Calculated properties

r2SCAN predicts that intermetallic V5Mo4Cr (P4/mmm, #123) has a states at the Fermi level per eV per atom of its element (V 3d) of 0.71, a states at the Fermi level per eV per atom of its element (Mo 4d) of 0.47 and a states at the Fermi level per eV per atom of its element (Cr 3d) of 0.68.